Calculated properties

CuPO4 in Cc
functional: r2SCAN+rVV10 shifted to the HSE06 gap
index of refraction at 589 nm almost perpendicular to the ab-plane: 2.23
n_b(589 nm): 2.47
principal refractive index at 589 nm (10° from a): 3.17

MgB12C2 in C2/c, #15
functional: r2SCAN shifted to the HSE06 gap
principal refractive index at 589 nm (37° from a): 2.69
n_b(589 nm): 2.69
index of refraction at 589 nm for light polarized 53° from the c-axis: 2.81

Tl2Fe2Cl7 in Cm
functional: r2SCAN+U+rVV10 shifted to the HSE06 gap
refractive index at 589 nm nearly normal to the bc plane: 1.93
n_b(589 nm): 1.94
index of refraction at 589 nm for light polarized 6° from the c-axis: 1.96

MgMnIn2Br6 in P-1, #2
functional: r2SCAN+U+rVV10 shifted to the HSE06 gap
RI at 589 nm (vibration direction 19° from b): 2.21
principal refractive index at 589 nm (14° from a): 2.21
index of refraction at 589 nm for light polarized 51° from the c-axis: 2.22